Simulation summary

PtTe2 (space group P-3m1) | DFT-LDA | unit cell volume: 72.57 Å³ | number of atoms in the cell: 3 | volume per atom: 24.19 Å³
trigonal Al3Ga5TeSe7 (space group P3m1) | HSE06+D3 | unit cell volume: 413.9 Å³ | number of formula units Z: 1
cubic TiVMn2 intermetallic (space group Fm-3m) | r2SCAN meta-GGA | unit cell volume: 208.8 Å³ | number of atoms in the cell: 16
monoclinic AlHF2 (space group C2/c) | GGA-PBEsol | unit-cell volume (16 atoms): 167.3 Å³